First-principles data

## YBiFe2O6 (R3)
r2SCAN+U results
average Bader volume of Y: 12.8 Å^3
average Bader volume of Bi: 17.0 Å^3
average Bader volume of Fe: 7.6 Å^3
average Bader volume of O: 12.6 Å^3

## La2Pd2GeAs (P-6m2)
PET-OMAD-S (machine-learned potential) results
mean atomic volume: 21.9 Å³ per atom

## YNi3Rh2 (Cmmm)
DFT-r2SCAN results
average Bader volume of Y: 14.3 Å^3
average Bader volume of Ni: 12.4 Å^3
average Bader volume of Rh: 17.9 Å^3

## Gd3Pb7 (Cmmm)
DFT-r2SCAN results
longitudinal wave speed cL in a polycrystal: 2.831 km/s
polycrystalline transverse sound velocity: 1.528 km/s
Debye temperature derived from elastic moduli: 165.6 K

## Mg2AlSbN4 (I-4), (102) surface
DFT-r2SCAN results
remark: may be polar
γ_surf: 2.14 J/m2

## GdCuOSe (P4/nmm)
PBEsol+SOC results
total magnetic moment per atom: 1.74 Bohr magnetons per atom

## V2Re7 (P-3m1), -0.8% (0001) biaxial strain
PET-OMAD-S (machine-learned potential) results
mean atomic volume: 14.1 Å³ per atom

## γ-Li2BeSiO4
DFT-r2SCAN results
highest LO frequency of the IR-active modes: 1079 cm^-1

## LiNbO3-type LiTaO3, interstitial nitrogen atom
DFT-HSE06 results
(5+/4+) CTL above the VBM: 1.24 eV
(5+/4+) CTL below the CBM: 4.17 eV
(4+/3+) CTL above the VBM: 1.67 eV
(4+/3+) CTL below the CBM: 3.73 eV
(3+/2+) CTL above the VBM: 2.36 eV
(3+/2+) CTL below the CBM: 3.05 eV

## Ce5Ta2O12 (C2/m)
r2SCAN+U results
hole effective mass perpendicular to the ab plane: 46 m0

## Zn11CdS2Se10 (P1), closely spaced dopants
r2SCAN+SOC results
remark: doubtful: it includes the strain energy of another functional's geometry
pairwise interaction energy ΔE_int (positive = repulsive): -0.042 eV

## Ga2BNSb2 (Imm2)
PET-MAD-S 1.6 (machine-learned potential) results
remark: doubtful: the cell is unstable against strain in DFT
Hill shear modulus: 27.84 GPa
Young's modulus E in the Hill approximation: 74.14 GPa
νH: 0.331
longitudinal wave speed cL in a polycrystal: 4.218 km/s
polycrystalline transverse sound velocity: 2.118 km/s
Debye temperature derived from elastic moduli: 269.0 K

## Au2GaBi (Pmmn)
DFT-r2SCAN results
shear elastic modulus: 16.4 GPa
E: 46.4 GPa
transverse contraction ratio: 0.41
density: 12.6 g/cm3
bulk modulus: 85.5 GPa

## Mg5Pt4Sn (P4/mmm), 119Sn Mössbauer spectrum
DFT-r2SCAN results
isomeric shift of Sn referred to CaSnO3 or SnO2: 2.31 mm/s
Sn quadrupole splitting: 0.59 mm/s
tin electric field gradient (Vzz): -7.13 ×10²¹ V/m²
Sn quadrupolar asymmetry parameter ηQ: 0.00

## Y6As5F (C2/m)
DFT-r2SCAN results
Y–As nearest-neighbor distance: 2.81 angstrom
Y–F nearest-neighbor distance: 2.92 angstrom

## CuAl (P2_1/m)
DFT-r2SCAN results
ρλ product along the least favorable axis: 15.3 ×10⁻¹⁶ Ω m²

## AgAl6 (R-3)
DFT-r2SCAN results
N(EF): 0.34 per eV per atom

## ScTi2In (Cmcm)
DFT-r2SCAN results
ρλ product along the least favorable axis: 42.8 ×10⁻¹⁶ Ω m²
transport spin polarization: 9 %

## TaRh2 (100) (Cmmm), film thickness 3.9 Å
DFT-r2SCAN results
WF: 4.70 eV

## Rb3Na2AgF9 (C2/m)
DFT-r2SCAN results
Ag–F nearest-neighbor distance: 1.97 angstrom
Na–F nearest-neighbor distance: 2.16 angstrom
Rb–F nearest-neighbor distance: 2.82 angstrom

## BaSrCu6Si2 (P-4m2), (1,1) superlattice
DFT-PBEsol results
density of electronic states g(E) within roughly 0.4 eV on either side of the Fermi level: 0.431 states/eV per atom
largest normal-mode wavenumber at the simulation cell's Brillouin-zone center: 337.3 cm^-1

## CdMn7O12 (Im-3)
r2SCAN+U results
elastic stiffness C11: 288 GPa
elastic stiffness C12: 161 GPa
elastic stiffness C44: 83.2 GPa

## CsRe(H3PO4)(HPO4)2 (P-1)
DFT-r2SCAN results
avg. on-site spring constant k of Cs: 22 N/m
avg. on-site spring constant k of Re: 574 N/m
avg. on-site spring constant k of H: 207 N/m
avg. on-site spring constant k of P: 1019 N/m
avg. on-site spring constant k of O: 401 N/m

## Fe3Cd (Pm-3n)
DFT (LDA) results
mean atomic volume: 12.6 Å³ per atom

## NiAl7 (Fm-3m)
PET-OMat-S (machine-learned potential) results
minimum optical phonon frequency ω_min at the Γ point (imaginary modes negative): 27.86 cm^-1

## Ti4CuZn (P4/mmm)
DFT-r2SCAN results
density of electronic states g(E) within roughly 0.2 eV on either side of the Fermi level: 0.750 states/eV per atom

## NaTi8O13 (P1)
r2SCAN+U results
sodium electric field gradient (Vzz): -0.90 ×10²¹ V/m²
Na quadrupolar asymmetry parameter ηQ: 0.48
Na quadrupolar coupling constant CQ (absolute value): 2.26 MHz
highest Na NQR frequency: 1.18 MHz

## Mn5Co2 (C2/c)
MACE-MPA-0 (machine-learned potential) results
minimum optical phonon frequency ω_min at the Γ point (imaginary modes negative): 104.5 cm^-1

## HfTi3Si2C6 (P3m1)
GLLB-SC results
CBM effective mass: 0.92 m0

## C12H12CuN2O8 (P-1)
r2SCAN+rVV10 results
hole mass along an axis tilted 14° from [110]: 46 m0

## CsRbGd2O4 (P-6m2)
DFT-r2SCAN results
maximum local moment m_max: 6.87 μ_B
spontaneous magnetization: 0.00 T
energy of the lowest non-ferromagnetic order relative to the ferromagnetic state: -4 meV per magnetic atom

## SrPuO2Br (P2_1/m)
r2SCAN+U results
distance to the convex hull: 46 meV per atom
density: 6.39 g/cm3